Crystal, Symmetry, Theory, Net moment [μB per formula unit]
CdIn2SnAs4, "I-42m, #121", HSE06+D3, 0.00
Li5AuO4, "C2/m, #12", DFT (r2SCAN), 0.00
ScCoGe, Pnma, DFT (r2SCAN), 0.00
Sr5Bi2O2, Ima2, hybrid DFT (HSE06), 0.00